First-principles data

formula  symmetry  theory  electron DOS effective mass [m_0]  effective density of states in the conduction band at 300 K [per cm³]  energy separation to the next conduction band of the same spin [eV]  hole effective mass m_p* [m_0]  valence-band density-of-states effective mass [m_0]  effective valence band density of states (300 K) [per cm³]
trigonal Tl3Mn2PdCl9  P-3m1  r2SCAN+U+rVV10  2.4  9.5e+19  0.68  8.0  13  1.2e+21